DFT results

Compound & Space group & System & Theory & Remark & Formation energy E$_f$ [eV] \\
\hline
BaPb$_2$S$_3$ (barium lead sulfide) & P$\bar{3}$m1 & Pb$_\text{S}^{0}$ center (next to 6 Pb), 24-atom cell, from the pure elements & optB86b-vdW & doubtful: it includes the strain energy of another functional's geometry & 3.71 \\
WMo2S3Se3 & P3m1 & neutral Mo vacancy (next to 3 S and 3 Se), 36-atom cell, from the pure elements & DFT (LDA) & doubtful: it includes the strain energy of another functional's geometry & 5.99 \\
Mn$_3$TiN$_4$ (manganese titanium nitride) & I4/mmm & V$_\text{N}^{0}$ center, N-rich & DFT-r2SCAN & - & 0.95 \\
Y3Pd2 & R-3 & neutral Pd interstitial, 30-atom cell, Y-rich & DFT-r2SCAN & - & 0.68 \\